InAl4Sb4As in Cm by PET-MAD-S 1.6+D3(BJ) (machine-learned potential) -> cell volume V 571.0 Å³, number of formula units Z 2
AlGaCo2Fe2Zr2 in P-4m2, No. 115 by DFT-r2SCAN -> cell volume V 114.2 Å³, number of atoms in the cell 8, volume per atom 14.27 Å³
Ac2SeF4 in P4mm, No. 99 by r2SCANh -> cell volume V 146.0 Å³, number of formula units Z 1, volume per atom 20.85 Å³
Sn2Cu3Ni6Sb in P-3m1, No. 164 by PET-OMat-S (machine-learned potential) -> cell volume V (12 atoms) 159.8 Å³, volume per atom 13.31 Å³
Al4Ga3P6As in R3m, No. 160 by GFN1-xTB (tight binding) -> cell volume V (hexagonal axes) 921.3 Å³, number of atoms in the cell 42
RuCo4La in Cmmm, No. 65 by DFT-r2SCAN -> cell volume V 183.7 Å³, number of atoms in the cell 12
Mn4KAs3 in P4/mmm, No. 123 by DFT-r2SCAN -> cell volume V 176.3 Å³, number of formula units Z 1
CuMn2O5 in C2/c by r2SCAN+U+rVV10 -> cell volume V (32 atoms) 306.2 Å³
PdBrI in R3m, No. 160 by rev-vdW-DF2 -> cell volume V (hexagonal axes, Z = 3) 235.6 Å³
AlGaSeS in P3m1, No. 156 by SevenNet-0+D3(BJ) (machine-learned potential) -> cell volume V (4 atoms) 92.81 Å³
Hg2Au4Ca in I4/mmm, No. 139 by PET-OMAD-S (machine-learned potential) -> cell volume V 280.9 Å³, number of atoms in the cell 14
hexagonal tungsten carbide by vdW-DF-C09 -> cell volume V (2 atoms) 20.78 Å³
ditantalum nitride in P6_3/mmc, No. 194 by DFT-r2SCAN -> cell volume V 80.34 Å³, number of atoms in the cell 6, volume per atom 13.39 Å³
PbBaCl6 in R-3m, No. 166 by WC -> cell volume V (hexagonal axes) 676.3 Å³, number of atoms in the cell 24
eskolaite (chromium(III) oxide) by rigid-ion Morse (force field) -> cell volume V (hexagonal axes, 30 atoms) 294.6 Å³
RbCN5O2 in Cc by SevenNet-0 (machine-learned potential) -> cell volume V (Z = 4) 603.1 Å³, volume per atom 16.75 Å³
LiRbCl2 in P4/nmm, No. 129 by DFT-PBEsol -> cell volume V 202.6 Å³, number of formula units Z 2
Cu3RbBr4 in P2, No. 3 by r2SCAN+rVV10 -> cell volume V (8 atoms) 217.8 Å³
tantalum diantimonide in Immm, No. 71 by DFT-HSE06 -> cell volume V 289.2 Å³, number of formula units Z 4, volume per atom 24.10 Å³
Zn2Rh3Sb in P-3m1, No. 164 by DFT-r2SCAN -> cell volume V 87.04 Å³, number of atoms in the cell 6
ZrTiO4 in Cm by DFT-PBEsol -> cell volume V (24 atoms) 318.0 Å³
SnHg2GeAs4 in Fmm2, No. 42 by PET-MAD-S 1.6 (machine-learned potential) -> cell volume V 862.4 Å³, number of atoms in the cell 32, volume per atom 26.95 Å³
WSi2O7 in C2, No. 5 by r2SCAN+rVV10 -> cell volume V (160 atoms) 2030 Å³
CaCoBN in P4/nmm by DFT-r2SCAN -> cell volume V (Z = 2) 94.08 Å³, volume per atom 11.76 Å³
Zn3CdS4 in Amm2, No. 38 by DFT (LDA) -> cell volume V (16 atoms) 319.0 Å³
Cd2SrBa in Fm-3m, No. 225 by PBE+D3 -> cell volume V 571.1 Å³, number of atoms in the cell 16
Pb3GeSn8S8Te2Se2 in Cm by DFT-r2SCAN -> cell volume V (Z = 2) 1386 Å³, volume per atom 28.88 Å³
RuBi3O7 in C222_1, No. 20 by DFT-r2SCAN -> cell volume V (44 atoms) 626.6 Å³
CuAu in I4_1/amd, No. 141 by BLYP -> cell volume V 130.0 Å³, number of formula units Z 4
Au2PtLa2 in C2/m, No. 12 by DFT-r2SCAN -> cell volume V 506.6 Å³, number of formula units Z 4
zirconium nitride in P6_3/mmc, No. 194 by DFT (LDA) -> cell volume V (4 atoms) 45.85 Å³
Mn7C in P2/m, No. 10 by DFT-r2SCAN -> cell volume V (32 atoms) 432.0 Å³